First-principles data

Within PBEsol, harmonic, OsSeTe (space group #198) (element: Te) is found to have a ratio of the lowest phonon gap's upper edge to its lower (1 if there is no gap) by PBEsol of 1.12, a zero-point energy by PBEsol of 32.9 meV per atom, a vibrational entropy at 298 K by PBEsol of 93.3 J/(mol K), a mean frequency of Te's vibrations by PBEsol of 171 cm⁻¹, a mean force constant of Te by PBEsol of 239 N/m and a root-mean-square displacement of Te along one axis at 0 K by PBEsol of 0.0296 Å. NiPd2Te2 (nickel palladium telluride) (space group #72) (element: Te) was studied in PBEsol, harmonic, where its ratio of the lowest phonon gap's upper edge to its lower (1 if there is no gap) by PBEsol equals 1, its zero-point energy by PBEsol equals 24.1 meV per atom, its vibrational entropy at 298 K by PBEsol equals 198.0 J/(mol K), its mean frequency of Te's vibrations by PBEsol equals 127 cm⁻¹, its mean force constant of Te by PBEsol equals 140 N/m and its root-mean-square displacement of Te along one axis at 0 K by PBEsol equals 0.036 Å. BNi6Si2 (space group #189) was studied in PBEsol, harmonic, where its ratio of the lowest phonon gap's upper edge to its lower (1 if there is no gap) by PBEsol equals 1.04, its zero-point energy by PBEsol equals 48.3 meV per atom, its vibrational entropy at 298 K by PBEsol equals 220.5 J/(mol K) and its harmonic heat capacity per volume at 298 K by PBEsol equals 3.59 MJ/(m³·K). double perovskite BiCs2F6Na (element: F) was studied in PBEsol, harmonic, where its ratio of the lowest phonon gap's upper edge to its lower (1 if there is no gap) by PBEsol equals 1.23, its zero-point energy by PBEsol equals 28.0 meV per atom, its vibrational entropy at 298 K by PBEsol equals 404 J/(mol K), its mean frequency of F's vibrations by PBEsol equals 183 cm⁻¹, its mean force constant of F by PBEsol equals 55 N/m and its root-mean-square displacement of F along one axis at 0 K by PBEsol equals 0.0867 Å. HfLaNO2 oxynitride perovskite was studied in PBEsol, harmonic, where its ratio of the lowest phonon gap's upper edge to its lower (1 if there is no gap) by PBEsol equals 1.09, its zero-point energy by PBEsol equals 55.6 meV per atom and its vibrational entropy at 298 K by PBEsol equals 121.0 J/(mol K). DyNiIn (space group P-62m) (element: Ni) was studied in PBEsol, harmonic, where its ratio of the lowest phonon gap's upper edge to its lower (1 if there is no gap) by PBEsol equals 1.18, its zero-point energy by PBEsol equals 22.1 meV per atom, its vibrational entropy at 298 K by PBEsol equals 122.7 J/(mol K), its mean frequency of Ni's vibrations by PBEsol equals 142 cm⁻¹, its mean force constant of Ni by PBEsol equals 74 N/m and its root-mean-square displacement of Ni along one axis at 0 K by PBEsol equals 0.0473 Å. Within PBEsol, harmonic, As3Ga4Sb (space group #215) (element: Sb) is found to have a ratio of the lowest phonon gap's upper edge to its lower (1 if there is no gap) by PBEsol of 1, a zero-point energy by PBEsol of 30.9 meV per atom, a vibrational entropy at 298 K by PBEsol of 278.4 J/(mol K), a mean frequency of Sb's vibrations by PBEsol of 137 cm⁻¹, a mean force constant of Sb by PBEsol of 173 N/m and a root-mean-square displacement of Sb along one axis at 0 K by PBEsol of 0.038 Å. cubic O3SrV was studied in PBEsol, harmonic, where its ratio of the lowest phonon gap's upper edge to its lower (1 if there is no gap) by PBEsol equals 1, its zero-point energy by PBEsol equals 63.0 meV per atom, its vibrational entropy at 298 K by PBEsol equals 98.0 J/(mol K) and its harmonic heat capacity per volume at 298 K by PBEsol equals 2.937 MJ/(m³·K). Within PBEsol, harmonic, GdVB4 (gadolinium vanadium boride) (space group #55) is found to have a ratio of the lowest phonon gap's upper edge to its lower (1 if there is no gap) by PBEsol of 1.05, a zero-point energy by PBEsol of 88.8 meV per atom, a vibrational entropy at 298 K by PBEsol of 79.2 J/(mol K) and a harmonic heat capacity per volume at 298 K by PBEsol of 2.705 MJ/(m³·K).